Crystal  Space group  System  Theory  Remark  Result
O7Sr2Ta2(111) slab  #227  -  r²SCAN  may be polar  specific surface energy 2.02 J m-2
Zr3Ru4Bi  P4/mmm  (112) surface  r2SCAN+rVV10  -  workfunction 4.14 eV
ScZrRhAu  P4mm  -  r²SCAN  -  mean net atomic charge of Sc from Bader analysis 1.59 e; mean net atomic charge of Zr from Bader analysis 1.50 e; mean net atomic charge of Rh from Bader analysis -1.66 e; mean net atomic charge of Au from Bader analysis -1.44 e
CeF8Na2Ni  #2  -  r2SCAN+U shifted to the HSE06 gap  -  n∞ 1.58; ε∞ 2.48; n at 589 nm 1.61; double refraction at long wavelengths 0.080; Δn(589 nm) 0.098; Abbe number 20
LaO19Ta7  #188  -  r2SCANh  -  volume per atom 12.4 Å3/atom
Li2PbUBr8  P-1  -  r2SCAN+U  -  me* at 3° from c 13 m_e
H6Na2Pt  #225  missing sodium atom (VNa)  r2SCAN with HSE06 band edges  further charges may be stable  acceptor level (0/-) above Ev 2.03 eV; acceptor level (0/-) below Ec 2.58 eV
Bi2O2Se3Sr2  #12  selenium-on-oxygen antisite defect (SeO), in the growth environment that most promotes this defect  r2SCAN with HSE06 band edges  further charges may be stable  defect formation enthalpy with the Fermi energy at midgap 1.83 eV